First-principles data

| formula | space group | system | theory | result |
|---|---|---|---|---|
| PdNiMg2As2 | Ibam, No. 72 | - | r2SCAN | bulk modulus 94 GPa |
| TiMnN2 | P3m1, No. 156 | - | r2SCAN | bulk modulus 195 GPa |
| Mg3B4H2 | P-3m1 | spin-orbit: if heavy | r2SCAN with the coupling to phonons | Sommerfeld coefficient γ in r2SCAN, with any correction for spin-orbit coupling 6.94 mJ/(mol K²) |
| Sc5Ag4Zn | P4/mmm | (100) surface, ending in Ag4Zn over 5 Sc | r2SCAN | work function 4.11 eV |